Simulation summary

With r2SCAN meta-GGA, we obtain for NbTi2Zr in P4/mmm, no. 123 a log moment slope with log volume of 1.54 and a hydrostatic bulk modulus of 108 GPa.

Calculations on La3Zn4Al2 in C2/m with r2SCAN meta-GGA yield a log moment slope with log volume of 0.68 and a hydrostatic bulk modulus of 58.1 GPa.

Calculations on V4CaO8 in C2/m, no. 12 with r2SCAN+U yield a log moment slope with log volume of 0.20 and a hydrostatic bulk modulus of 82.5 GPa.

With r2SCAN meta-GGA, we obtain for PdRhCr4 in F-43m, no. 216 a log moment slope with log volume of 1.99 and a hydrostatic bulk modulus of 117 GPa.

With r2SCAN meta-GGA, we obtain for CrCoIr6 in P4/mmm a log moment slope with log volume of 1.94 and a hydrostatic bulk modulus of 310 GPa.

Calculations on Mn2VTi in Fm-3m, no. 225 with r2SCAN meta-GGA yield a log moment slope with log volume of 4.76 and a hydrostatic bulk modulus of 73.4 GPa.

Calculations on AlMgCe3S7 in P63, no. 173 with r2SCAN meta-GGA yield a log moment slope with log volume of 0.12 and a hydrostatic bulk modulus of 56.4 GPa.

With r2SCAN meta-GGA, we obtain for SnTi12Sb3 in Pmmm, no. 47 a log moment slope with log volume of 1.80 and a hydrostatic bulk modulus of 116 GPa.

Calculations on tetragonal IrV with r2SCAN meta-GGA yield a log moment slope with log volume of 5.53 and a hydrostatic bulk modulus of 275 GPa.

With r2SCAN meta-GGA, we obtain for Ce2ReC2 in Pnma a log moment slope with log volume of 4.15 and a hydrostatic bulk modulus of 110 GPa.

With r2SCAN meta-GGA, we obtain for Ga2Ca8Si in C2/m, no. 12 a log moment slope with log volume of 0.88 and a hydrostatic bulk modulus of 26.8 GPa.

Calculations on Ga2InSr3Ba3 in P-62m, no. 189 with r2SCAN meta-GGA yield a log moment slope with log volume of 0.94.